First-principles data

Ga₂Pd in Fm3̄m by r²SCAN → net magnetization 0.00 μB/atom
ZrTl₂B₆O₁₂ in R3̄ by r2SCAN+rVV10 → formation enthalpy -2.55 eV per atom
L12 Ni₃Ti in Pm3̄m by r2SCAN+rVV10 → calculated bandgap 0.00 eV
Ba25Sr24Zn26 in P2/m, no spin by r²SCAN → formation enthalpy -0.12 eV per atom